Simulation summary

We ran r2SCAN on MgAl2C2 (P63/mmc) and found that its magnetic moment is 0.00 μB/formula unit.
When Ba$_{6}$CdNi$_{2}$W$_{3}$O$_{18}$ (P-3m1) is calculated with r2SCAN, the magnetic moment is 0.00 μB per formula unit.
When RhSbSe$_{3}$ (Pnma) is calculated with r2SCAN+rVV10, the total magnetic moment is 0.00 μB per formula unit.
When Ba24Zr3RuO31S (P4mm) is calculated with r2SCAN (remark: the magnetic order is undecided), the magnetic moment is 2.00 μB per formula unit.
When BaSrSi$_{4}$ (P6/mmm) is calculated with r2SCAN, the net magnetic moment is 0.00 μB/formula unit.
We ran PBEsol on UIr6Ge6 (P6/mmm) (remark: not the ground state; doubtful) and found that its total spin moment is 2.11 μB per formula unit.
We ran rev-vdW-DF2 on AsTe2 (P-3m1) and found that its magnetic moment is 0.00 μB/formula unit.
When MnS (manganous sulfide) (P6$_{3}$/mmc) is calculated with HSE06 (remark: not the ground state), the magnetic moment per formula unit is 4.15 μB.
We ran r2SCAN+rVV10 on YGe$_{3}$ (Cmcm) and found that its magnetic moment is 0.00 μB per formula unit.
We ran r2SCAN on KBaFeH$_{6}$ (F-43m) (remark: the magnetic order is undecided) and found that its net moment is 1.00 μB/formula unit.
When NiPtRh$_{2}$O$_{6}$ (R3) is calculated with r2SCAN+U (remark: the magnetic order is undecided), the magnetic moment per formula unit is 2.0 μB.
We ran HSE06 on MgCdCo$_{2}$O$_{4}$ (R3m) (remark: not the ground state) and found that its total magnetic moment is 6.0 μB per formula unit.
When LaOS (Cmce) is calculated with HSE06, the magnetic moment is 0.00 μB/formula unit.
We ran HSEsol on Cu$_{7}$ScAl$_{6}$O$_{14}$ (R-3) and found that its net moment per formula unit is 0.00 μB.
We ran r2SCAN+rVV10 on SbAsTe$_{3}$ (C2/m) and found that its magnetic moment is 0.00 μB/formula unit.
We ran r2SCAN+rVV10 on La2Te (I4/mmm) and found that its net moment per formula unit is 0.00 μB.
When La2MoO6 (I41/acd) is calculated with r2SCAN, the net magnetic moment is 0.00 μB/formula unit.
We ran HSE06 on BaCoO$_{2}$ (P3$_{1}$21) (remark: other calculations of this phase find no net moment) and found that its total magnetic moment is 3.0 μB/formula unit.
We ran r2SCAN+rVV10 on ZrNbWO$_{6}$(AsO$_{4}$) (P4$_{2}$) and found that its total magnetic moment per formula unit is 0.00 μB.
We ran r2SCAN on Ba$_{10}$SrCa$_{6}$ (C2/m) and found that its magnetic moment per formula unit is 0.00 μB.
We ran r2SCAN on Mn$_{2}$CdSi (P4/mmm) (remark: another spin order may be lower) and found that its magnetic moment per formula unit is 5.66 μB.
When Nb2VO6 (Pbcn) is calculated with r2SCAN+U, the net magnetic moment is 0.00 μB/formula unit.
We ran PBEsol+U on MnTe (Cmc21) and found that its net magnetic moment is 0.00 μB/formula unit.
We ran r2SCAN+rVV10 on KSr$_{2}$Mg$_{2}$O$_{2}$F$_{5}$ (I4/mmm) and found that its net magnetic moment is 0.00 μB/formula unit.
We ran r2SCAN on Li$_{2}$SiN$_{2}$ (I-42d) and found that its total magnetic moment is 0.00 μB per formula unit.
We ran r2SCAN on Mn5FeSi2 (Amm2) (remark: another spin order may be lower) and found that its total spin moment is 17.58 μB per formula unit.
We ran rMS-RPBEl on MnRhAu (P4/nmm) (remark: another spin order may be lower) and found that its total spin moment is 3.91 μB/formula unit.
We ran r2SCAN+rVV10 on Mg$_{3}$HfTi$_{2}$Pt$_{6}$ (Cmmm) (remark: another spin order may be lower) and found that its magnetic moment is 1.59 μB/formula unit.
We ran LDA on NiZrF$_{6}$ (R-3) (remark: other calculations of this phase find no net moment) and found that its net magnetic moment is 2.0 μB/formula unit.
When HfTi2Ni9 (R3m) is calculated with PBE, the magnetic moment is 0.00 μB/formula unit.
When Dy$_{2}$Ga$_{5}$Al$_{2}$Ge$_{5}$ (P1) is calculated with PBEsol (remark: 4f moments left out), the total magnetic moment is 0.00 μB/formula unit.
When BaRh$_{4}$Si$_{3}$ (P4/mmm) is calculated with r2SCAN, the total spin moment per formula unit is 0.00 μB.